| crystal | space group | method | electrons per atom (filled shells, As 4s) | band centre from the Fermi level (filled shells, As 4s) [eV] | electrons per atom (filled shells, As 4p) | band centre from the Fermi level (filled shells, As 4p) [eV] | electrons per atom (filled shells, N 2p) | band centre from the Fermi level (filled shells, N 2p) [eV] |
|---|---|---|---|---|---|---|---|---|
| orthorhombic LaRu$_2$AsN | Cmcm | DFT-r2SCAN | 1.4 | -12.44 | 3.4 | -4.93 | 3.8 | -5.61 |